Crystal & Functional & Unit-cell volume (Z = 2) [Å³] \\
\hline
NiAs-type nickel bismuthide & r²SCAN & 76.92 \\